Calculated properties

crystal  symmetry  theory  rigidity modulus [GPa]  Young's modulus E [GPa]  Poisson's ratio  mass density [g cm⁻³]  bulk modulus (K) [GPa]  AU
AlPtMg₂  No. 194  r2SCAN  56.3  142  0.26  6.35  94.2  0.12